formula, space group, functional, remark, result, lab value
Al₂Mn, P4/mmm, r2SCAN, doubtful, shear modulus (Hill average) 71.38 GPa; Young's modulus (Hill average) 169.4 GPa; elastic constant C11 220.7 GPa; elastic constant C12 -11.40 GPa; elastic constant C13 28.55 GPa; elastic constant C33 298.3 GPa, -
MoPt₅, Cmmm, PET-OMat-S (machine-learned potential), -, shear modulus (Hill average) 83.75 GPa; Young's modulus (Hill average) 225.3 GPa; Poisson's ratio (Hill average) 0.345; longitudinal speed of sound in a polycrystal 4.310 km/s; transverse speed of sound in a polycrystal 2.096 km/s; elastic Debye temperature 280.9 K, -
Ni₅Pd₅V₂, Pmmm, PET-OMat-S (machine-learned potential), -, shear modulus (Hill average) 80.29 GPa; Young's modulus (Hill average) 209.8 GPa; Poisson's ratio (Hill average) 0.307; longitudinal speed of sound in a polycrystal 5.407 km/s; transverse speed of sound in a polycrystal 2.855 km/s; elastic Debye temperature 403.8 K, -
NbV2Ge2Si4, Fmm2, PET-OMAD-S (machine-learned potential), -, shear modulus (Hill average) 108.4 GPa; Young's modulus (Hill average) 265.2 GPa; Poisson's ratio (Hill average) 0.223; longitudinal speed of sound in a polycrystal 7.082 km/s; transverse speed of sound in a polycrystal 4.227 km/s; elastic Debye temperature 581.3 K, -
carbon, P4₃2₁2, GFN1-xTB (tight binding), -, shear modulus (Hill average) 510.9 GPa; Young's modulus (Hill average) 1141 GPa; elastic constant C11 1360 GPa; elastic constant C12 95.78 GPa; elastic constant C13 167.3 GPa; elastic constant C33 933.3 GPa, "C (diamond, Fd-3m): shear modulus 536 GPa (Voigt average of single-crystal constants), Young's modulus 1000 GPa"
HfMn4Zn, F-43m, PET-OMat-S (machine-learned potential), -, shear modulus (Hill average) 47.01 GPa; Young's modulus (Hill average) 127.4 GPa; elastic constant C11 210.6 GPa; elastic constant C12 114.4 GPa; elastic constant C44 46.31 GPa; Poisson's ratio (Hill average) 0.355, -
lead manganese tungstate, P2₁/c, r2SCAN, not the ground state, shear modulus (Hill average) 34.91 GPa; Young's modulus (Hill average) 96.85 GPa; highest zone-centre vibration of the computed cell 782.4 cm⁻¹; largest spin moment on one atom 4.354 μB; Poisson's ratio (Hill average) 0.387; longitudinal speed of sound in a polycrystal 4.475 km/s, -
SrB2Te4, Cccm, PET-OMAD-S+D3(BJ) (machine-learned potential), -, shear modulus (Hill average) 22.98 GPa; Young's modulus (Hill average) 57.12 GPa; Poisson's ratio (Hill average) 0.243; longitudinal speed of sound in a polycrystal 3.435 km/s; transverse speed of sound in a polycrystal 2.001 km/s; elastic Debye temperature 224.2 K, -